compound  space group  method  remark  magnetic moment per formula unit [μB]
NaCa2TiO4  C2/c  r²SCAN  -  0.00
MnRb<sub>2</sub>I<sub>5</sub>Br  I4mm, No. 107  r²SCAN  another spin order may be lower  3.08
Ru4GeSi  P-6m2  r²SCAN  another spin order may be lower  2.64
PbCrO(BO3)  Pnma  r²SCAN+U  -  0.00